Calculations on Ba2ScO3 (space group Immm) with HISS (remark: without LO-TO splitting) yield a top optical phonon of 477 cm-1. With WC, we obtain for NaLi$_2$Rh$_3$S$_6$ (space group R-3) (+0.8% [0001] uniaxial strain) a calculated band gap of 0.85 eV. With r2SCAN+rVV10, we obtain for BaTbAgTe$_3$ (space group Cmcm) (absolute temperature 300 K) a lattice thermal conductivity of 1.4 W/(m K), an isotopically pure lattice thermal conductivity of 1.4 W/(m K), a lattice thermal conductivity in 100 nm grains of 1.0 W/(m K), a lattice thermal diffusivity of 1.1 mm²/s, an isochoric heat capacity of 1.27 MJ/(m³ K) and a heat capacity weighted anharmonic linewidth percent of frequency of 2.2. With r2SCAN, we obtain for La2YSn2 (space group P4/mbm) an electrons per atom (filled shells, Sn 5s) of 1.3, a band centre from the Fermi level (filled shells, Sn 5s) of -7.23 eV, an electrons per atom (filled shells, Sn 5p) of 3.0 and a band centre from the Fermi level (filled shells, Sn 5p) of -1.92 eV. With r2SCAN+rVV10, we obtain for Na$_2$SnBr$_4$ (space group Cmmm) a shear modulus of 10 GPa and a Young's modulus of 24 GPa. With r2SCAN+U, we obtain for Cr$_4$NbW$_2$O$_{14}$ (space group P4$_2$nm) a calculated least direct gap of 1.43 eV. With r2SCAN, we obtain for Mg7ZnCo8N8 (space group P-4m2) a net moment of 0.00 μB/atom. Calculations on Zn3TeO6 (space group C2/c) with r2SCAN yield a hole mass (at 8° from [10−1]) of 2.2 m_e, a hole mass (along b) of 3.5 m_e and a hole mass (at 12° from [101]) of 5.2 m_e.